Computed values

| crystal | space group | theory | result |
|---|---|---|---|
| cubic aluminum monophosphide | - | revPBE | conventional cell volume 169.9 Å³; number of atoms in the cell 8 |
| tetragonal barium dioxide | - | GAM | conventional cell volume 104.6 Å³; number of atoms in the cell 6 |
| cesium strontium bromide | P1 | DFT-PBE | conventional cell volume (Z = 1) 218.9 Å³ |
| K₃ErBi₂S₆ | C2/m | r2SCAN+rVV10 | conventional cell volume (24 atoms) 627.8 Å³ |
| CsK2InBr4 | I4/mmm | DFT (LDA) | conventional cell volume 559.7 Å³; number of formula units Z 2; volume per atom 34.98 Å³ |
| PbMg₃TeSSe₂ | Cm | PBEsol+D3(BJ) | conventional cell volume 432.7 Å³; number of formula units Z 2 |
| RuRh₂In₂Ga | I4/mmm | optB88-vdW | conventional cell volume (24 atoms) 389.4 Å³ |
| Mg₂Zr₅ScRu₄ | I4/mmm | PET-MAD-S 1.6 (machine-learned potential) | conventional cell volume 455.4 Å³; number of atoms in the cell 24 |
| Sr3Ca2Rh2 | C2/m | DFT-r2SCAN | conventional cell volume 451.9 Å³; number of atoms in the cell 14 |
| cubic dimagnesium germanide | - | DFT-PBEsol | conventional cell volume (12 atoms) 257.7 Å³ |
| Sr3Al2O6 | I4/mmm | DFT-r2SCAN | conventional cell volume (22 atoms) 283.6 Å³; volume per atom 12.89 Å³ |
| body-centered cubic elemental barium | - | revPBE+D3 | conventional cell volume 121.6 Å³; number of atoms in the cell 2 |